First-principles data

crystal & space group & theory & result \\
\hline
Pt$_2$AuAl$_2$ & #127 & r2SCAN & n(Pt 5d) per atom summed over filled states 9.1; platinum 5d band centre (filled states only, Fermi level at zero) -4.36 eV; n(Au 5d) per atom summed over filled states 9.7; gold 5d band centre (filled states only, Fermi level at zero) -4.70 eV; n(Al 3p) per atom summed over filled states 2.3; aluminum 3p band centre (filled states only, Fermi level at zero) -4.76 eV \\
ScAsO$_4$ (scandium arsenate) & #63 & r2SCAN & n(O 2p) per atom summed over filled states 5.0; band center ε_2p − E$_{VBM}$ of occupied O states -2.52 eV \\
Cs$_2$RbGa$_9$ & #119 & r2SCAN & n(Cs 5p) per atom summed over filled states 5.9; band center ε_5p − E$_{VBM}$ of occupied Cs states -9.93 eV; n(Rb 4p) per atom summed over filled states 6.0; band center ε_4p − E$_{VBM}$ of occupied Rb states -12.85 eV; n(Ga 4s) per atom summed over filled states 1.1; band center ε_4s − E$_{VBM}$ of occupied Ga states -6.12 eV \\
Cu$_4$BiP$_{10}$ & #160 & r2SCAN & n(Cu 3d) per atom summed over filled states 9.7; copper 3d band centre (filled states only, Fermi level at zero) -3.58 eV; n(Bi 6s) per atom summed over filled states 1.9; bismuth 6s band centre (filled states only, Fermi level at zero) -11.37 eV; n(Bi 6p) per atom summed over filled states 2.9; bismuth 6p band centre (filled states only, Fermi level at zero) -3.55 eV \\